Crystal, Method, Shortest interfacial contact distance [Å], Interfacial dipole energy [eV]
MoS₂(0001) (R3m) with a HfRu(110) (Pm3̄m) overlayer, r2SCAN+rVV10, 2.30, -0.489